Computed values

TM predicts that SnPbS$_2$ in R-3m has a volume of the unit cell (hexagonal axes, 12 atoms) of 300.0 Å³ and a volume per atom of 25.00 Å³. DFT-PBEsol gives CdKSbBr$_5$Cl in P1 a unit-cell volume of 308.7 Å³ and a number of atoms in the cell of 9. DFT-r2SCAN predicts that CuAsS$_2$ in R-3 has a conventional cell volume (hexagonal axes, Z = 18) of 1538 Å³ and a volume per atom of 21.36 Å³. DFT-PBE predicts that Sn$_2$Si$_2$CGe$_3$ in Pmm2 has a volume of the conventional unit cell of 177.8 Å³ and a number of formula units Z of 1. DFT-HSE06 predicts that Pt5GaP in P4/mmm has a volume of the conventional unit cell of 104.7 Å³ and a number of atoms in the cell of 7. r2SCAN+D4 predicts that PtS2 in Pbca has a unit cell volume of 242.4 Å³, a number of atoms in the cell of 12 and a volume per atom of 20.20 Å³. PET-OMat-S+D3(BJ) (machine-learned potential) predicts that SnGeS$_4$ in P2/m has a unit-cell volume of 128.4 Å³ and a number of formula units Z of 1. BLYP gives AgPt$_2$ in P-3m1 a cell volume V of 51.44 Å³, a number of formula units Z of 1 and a volume per atom of 17.15 Å³. r2SCAN+U gives UGaSrO$_5$ in C2/c a cell volume V of 492.2 Å³ and a number of formula units Z of 4. DFT-r2SCAN gives CaTiAsTe in R3m a cell volume (hexagonal axes, 12 atoms) of 289.6 Å³ and a volume per atom of 24.13 Å³. SevenNet-0 (machine-learned potential) predicts that LaRuZn in P-62m has a cell volume V of 186.3 Å³ and a number of formula units Z of 3. DFT-r2SCAN predicts that Sn$_5$Pb$_2$Ce$_3$ in Cmmm has a cell volume V of 567.0 Å³, a number of formula units Z of 2 and a volume per atom of 28.35 Å³.